Simulation summary

r2SCAN+U run on NaTiCl2F2 (space group C2/c) finished: VB1–VB2 splitting in the spin channel of the VBM = 1.76 eV
DFT-r2SCAN run on Rb3PuF6 (space group P21/c) finished: VB1–VB2 splitting in the spin channel of the VBM = 0.00 eV